1. cubic In (Pm3̄m, #221): DFT (PBEsol) unit cell volume (1 atom) 27.45 Å³
2. monoclinic Ge1 Hf1 Ni1 Si1 (Pm, #6): DFT (PBEsol) unit cell volume 118.3 Å³, number of atoms in the cell 8
3. orthorhombic Ca1 Pb4 S5 (Immm, #71): DFT (PBEsol) unit cell volume (20 atoms) 502.9 Å³
4. chalcopyrite CdSiP₂: HSE06 hybrid DFT unit cell volume 339.8 Å³, number of atoms in the cell 16, volume per atom 21.24 Å³
5. hexagonal Al3 Hf3 Ir1 Si2 (P6̄2m, #189): PET-OMat-S (machine-learned potential) unit cell volume 151.3 Å³, number of atoms in the cell 9
6. C14 TiCr₂: PET-OMat-S (machine-learned potential) unit cell volume (12 atoms) 160.7 Å³, volume per atom 13.39 Å³
7. Nb12O29 (C2/m): r2SCAN meta-GGA unit cell volume (82 atoms) 1154 Å³
8. trigonal Mo1 N2 Zr1 (P3̄m1, #164): PET-OMat-S (machine-learned potential) unit cell volume 44.77 Å³, number of atoms in the cell 4
9. HfTiO4 (Pnc2): PET-OMat-S (machine-learned potential) unit cell volume 138.2 Å³, number of atoms in the cell 12
10. WTiS2Te2 (P-6m2): PBE+D3(BJ) unit cell volume 124.5 Å³, number of formula units Z 1, volume per atom 20.75 Å³
11. PdNi2B (Cmcm): PET-OMat-S (machine-learned potential) unit cell volume 168.2 Å³, number of formula units Z 4
12. orthorhombic Ag1 Ca4 Co2 Cu3 O4 S4 (C222, #21): MACE-MPA-0 (machine-learned potential) (remark: doubtful: it relaxed to a cell whose proportions differ from the given one's by over 8%) unit cell volume (36 atoms) 538.0 Å³, volume per atom 14.95 Å³
13. tetragonal Ag2 Mg1 Sc1 (P4/mmm, #123): r2SCAN meta-GGA unit cell volume 76.32 Å³, number of formula units Z 1
14. CsSrLaNi6P6 (P4/nmm): r2SCAN meta-GGA unit cell volume (30 atoms) 539.1 Å³, volume per atom 17.97 Å³
15. hexagonal Ga4 N3 Sb1 (P6₃mc, #186): r2SCAN meta-GGA unit cell volume 240.0 Å³, number of atoms in the cell 16
16. Sc2AlN3 (I4/mmm): DFT (PBEsol) unit cell volume 124.1 Å³, number of formula units Z 2, volume per atom 10.34 Å³
17. rhombohedral Ba1 Br3 H3 O3 Sr2 (R3, #146): r2SCAN+D4 unit cell volume (hexagonal axes, 36 atoms) 726.9 Å³, volume per atom 20.19 Å³
18. monoclinic Bi2 Ge3 Se6 (P2₁/m, #11): r2SCAN+D4 unit cell volume 580.8 Å³, number of formula units Z 2
19. Ba2ZnAsBi (P21/m): HSE06 hybrid DFT unit cell volume (10 atoms) 364.8 Å³, volume per atom 36.48 Å³
20. B2 LuZn: r2SCAN meta-GGA unit cell volume (2 atoms) 41.42 Å³, volume per atom 20.71 Å³
21. orthorhombic Cu2 O3 Pb1 (Cmme, #67): r2SCAN meta-GGA unit cell volume (Z = 4) 308.2 Å³, volume per atom 12.84 Å³
22. orthorhombic Mo1 Si4 Ti3 (Cmc2₁, #36): DFT (PBEsol) unit cell volume (32 atoms) 456.8 Å³, volume per atom 14.27 Å³
23. AgCd2AlSe4 (I-42m): PET-MAD-S 1.6 (machine-learned potential) unit cell volume 426.2 Å³, number of atoms in the cell 16
24. monoclinic As1 K3 Se11 Ta2 (Cc, #9): rev-vdW-DF2 unit cell volume 1873 Å³, number of formula units Z 4
25. CaMgS2 (R-3m): PET-MAD-S 1.6 (machine-learned potential) unit cell volume (hexagonal axes, Z = 3) 243.2 Å³
26. In1 N1: r2SCAN meta-GGA unit cell volume 62.56 Å³, number of atoms in the cell 4
27. Ta2TiC3 (P-3m1): PET-MAD-S 1.6 (machine-learned potential) unit cell volume 64.80 Å³, number of formula units Z 1
28. tetragonal Co6 Mo1 Nb1 (P4/mmm, #123): MACE-MPA-0 (machine-learned potential) unit cell volume (Z = 1) 96.40 Å³
29. hexagonal Ir1 Ru3 (P6₃/mmc, #194): r2SCAN meta-GGA unit cell volume 328.1 Å³, number of formula units Z 6
30. monoclinic Ba1 P1 Pd2 Sb1 (Cm, #8): DFT (PBEsol) unit cell volume (10 atoms) 225.5 Å³
31. PbSiGe6 (I-4): DFT (PBEsol) unit cell volume 387.9 Å³, number of formula units Z 2, volume per atom 24.24 Å³
32. monoclinic Sb2 Se1 Y3 (C2/m, #12): HSE12s unit cell volume 332.4 Å³, number of formula units Z 2